With PET-MAD-S 1.6+D3(BJ) (machine-learned potential), we obtain for UBi2O6 (P-3m1) a unit-cell volume of 123.6 Å³ and a number of formula units Z of 1.